First-principles data

Compound	Symmetry	Case	Method	Thermoelectric power at 600 K and a carrier density of 1e+18 cm⁻³ [μV/K]	Thermoelectric power at 600 K and a carrier density of 1e+19 cm⁻³ [μV/K]	Thermoelectric power at 600 K and a carrier density of 1e+20 cm⁻³ [μV/K]	Thermoelectric power at 600 K and a carrier density of 1e+21 cm⁻³ [μV/K]
lithium niobium oxide (LiNb3O8)	Cmcm	electrons in the conduction band	r2SCAN+SOC	-654	-455	-259	-77